Computed values

Formula	Space group	Case	Theory	Remark	Result
ZnTiN2 (zinc titanium nitride)	P3m1, No. 156	-	r2SCANh	-	formation energy -1.05 eV per atom
Sr2PdGa3	Pmm2	-	r²SCAN	-	reflectance (450 nm) 46 %; reflectance (550 nm) 62 %; reflectance (633 nm) 61 %; reflectance (650 nm) 60 %
AgCuZnSnSe4	I-4	Mg on Cu's site	r2SCAN+rVV10 with HSE06 band edges	-	transition level above valence band (+1/0) 0.78 eV; transition level below conduction band (+1/0) 0.01 eV
YSc5Cu6 intermetallic	Immm, No. 71	-	r²SCAN	-	computed band gap 0.00 eV
non-crystalline O66.67Ge33.33	-	-	HSE06	a learned potential made the glass	computed gap with tail states 5.22 eV
(110) gamma′-trinickel aluminide surface	-	-	r²SCAN	-	surface energy 2.46 J/m²
Sc4CPS2	P2/m, No. 10	-	r²SCAN	-	elastic constant (C11) 226 GPa; elastic constant (C12) 57.5 GPa; elastic constant (C13) 63.0 GPa; elastic constant (C22) 228 GPa; elastic constant (C23) 63.5 GPa; elastic constant (C33) 210 GPa
sinoite (disilicon dinitride oxide)	-	Al(Si)-Va(O) pair	HSE06	shallow levels aren't counted	highest stable charge 1 e; lowest stable charge -1 e